Simulation summary

MgZnO2 (I41/amd, no. 141) | GGA-PBE | unit cell volume 158.2 Å³ | number of atoms in the cell 16
marcasite-type ruthenium diphosphide (Pnnm, no. 58) | r2SCAN meta-GGA | unit cell volume (6 atoms) 87.78 Å³
magnesium aluminate spinel | vdW-DF3-opt2 | unit cell volume 535.9 Å³ | number of atoms in the cell 56
Cu6GaAl (Fm-3m, no. 225) | r2SCAN meta-GGA | unit cell volume (32 atoms) 386.6 Å³ | volume per atom 12.08 Å³
Al2SiCN2 (P3m1, no. 156) | r2SCAN meta-GGA | unit cell volume (Z = 2) 124.6 Å³
ScAlO2Cl2 (Pmm2) | HSE06+D3 | unit cell volume (Z = 1) 102.0 Å³
EuAl3 (P63/mmc, no. 194) | r2SCAN meta-GGA | unit cell volume (Z = 6) 493.0 Å³
Ba4SnSiS8 (Pm) | GGA-PBEsol | unit cell volume 382.8 Å³ | number of formula units Z 1 | volume per atom 27.34 Å³
CaSnSe2 (R-3m, no. 166) | HSE06 hybrid DFT | unit cell volume (hexagonal axes, 12 atoms) 325.9 Å³
PdAuSn2 (P-3m1, no. 164) | PET-OMAD-S (machine-learned potential) | unit cell volume (4 atoms) 83.52 Å³
C6H18B10O2 (P-1, no. 2) | r²SCAN+rVV10 | unit cell volume (Z = 2) 608.4 Å³ | volume per atom 8.450 Å³
Ti3Pb (P63/mmc, no. 194) | PET-MAD-S 1.6 (machine-learned potential) | unit cell volume 149.6 Å³ | number of atoms in the cell 8 | volume per atom 18.70 Å³
Sc2ZrSe4 (C2/m, no. 12) | r2SCAN meta-GGA | unit cell volume (14 atoms) 327.0 Å³
Ta3W2Ru3 (Imm2, no. 44) | r2SCAN meta-GGA | unit cell volume (16 atoms) 253.6 Å³
MgZn2Se2Te (Imm2, no. 44) | PET-OMat-S (machine-learned potential) | unit cell volume (Z = 2) 321.0 Å³
TlAl7P8S32 (P-4) | HSE06+D3 | unit cell volume (Z = 1) 1031 Å³
NaHF2 (Pnnm) | r2SCAN meta-GGA | unit cell volume 87.04 Å³ | number of atoms in the cell 8 | volume per atom 10.88 Å³
Nb2ReSe4Te2 (P3m1) | r²SCAN+rVV10 | unit cell volume 215.4 Å³ | number of atoms in the cell 9
Al3P2As (Pmn21, no. 31) | DFT-LDA | unit cell volume (12 atoms) 248.9 Å³ | volume per atom 20.74 Å³
L12 TaCo3 (Pm-3m) | r2SCAN meta-GGA | unit cell volume (Z = 1) 46.75 Å³
Al3NAs2 (I-4m2, no. 119) | PW91 | unit cell volume 221.6 Å³ | number of formula units Z 2
NbRuAl2 (I-4m2, no. 119) | r2SCAN meta-GGA | unit cell volume 121.7 Å³ | number of atoms in the cell 8 | volume per atom 15.21 Å³
Ba2GeSiP4 (P2/c, no. 13) | r2SCAN meta-GGA | unit cell volume 1629 Å³ | number of atoms in the cell 64 | volume per atom 25.45 Å³
ZrTa2C3 (Cmcm, no. 63) | GGA-PBEsol | unit cell volume (24 atoms) 275.5 Å³
Rb2SrCo2F8 (R-3m) | PBE+U | unit cell volume (hexagonal axes) 723.8 Å³ | number of formula units Z 3
LaY2Cd (P4/mmm, no. 123) | r2SCAN meta-GGA | unit cell volume (4 atoms) 123.9 Å³
K2(NH3)H2 (Cm, no. 8) | GGA-PBE | unit cell volume (Z = 2) 255.2 Å³
KF2 (I4/mmm) | PET-OMat-S (machine-learned potential) | unit cell volume (Z = 2) 107.7 Å³ | volume per atom 17.95 Å³
Na2Zn5S6 (P-4m2, no. 115) | r²SCAN+rVV10 | unit cell volume (Z = 1) 250.0 Å³ | volume per atom 19.23 Å³
SrCaSe4 (P4/nbm, no. 125) | mBEEF | unit cell volume 322.5 Å³ | number of formula units Z 2
frankdicksonite (barium fluoride) | r2SCAN meta-GGA | unit cell volume (Z = 4) 239.8 Å³ | volume per atom 19.99 Å³
KCdI2Br (P4/mmm, no. 123) | HSE06 hybrid DFT | unit cell volume 195.1 Å³ | number of formula units Z 1